Compound, Symmetry, Theory, Result
La4COS2, P2/m, r²SCAN, resistivity times mean free path along worst axis 24.5 ×10⁻¹⁶ Ω m²
SrCaZnSi3, Fmmm, r²SCAN, resistivity times mean free path along worst axis 45.1 ×10⁻¹⁶ Ω m²
Ag2CuSnS4, I-4, r²SCAN, resistivity times mean free path along worst axis 26.3 ×10⁻¹⁶ Ω m²
V5Cr6Al, Immm, r²SCAN, resistivity times mean free path along worst axis 17.8 ×10⁻¹⁶ Ω m²; spin polarisation of current -11 %
MnAm2SbO7, Imma, r²SCAN+U, resistivity times mean free path along worst axis 107 ×10⁻¹⁶ Ω m²; spin polarisation of current 100 %
Ti2RhPd, P4/mmm, r²SCAN, resistivity times mean free path along worst axis 20.6 ×10⁻¹⁶ Ω m²
LaCu4Si2, Cmmm, r²SCAN, resistivity times mean free path along worst axis 14.2 ×10⁻¹⁶ Ω m²
Y3Pd, Cmcm, r²SCAN, resistivity times mean free path along worst axis 88.1 ×10⁻¹⁶ Ω m²
La2NiGe, Pnma, r²SCAN, resistivity times mean free path along worst axis 52.3 ×10⁻¹⁶ Ω m²
BaAg2Sb2, P4/nmm, r²SCAN+rVV10, resistivity times mean free path along worst axis 72.7 ×10⁻¹⁶ Ω m²
Ni3RhAs8, P2/m, r²SCAN, resistivity times mean free path along worst axis 43.7 ×10⁻¹⁶ Ω m²
Ag2Zn3Al, C2/m, r²SCAN, resistivity times mean free path along worst axis 14.5 ×10⁻¹⁶ Ω m²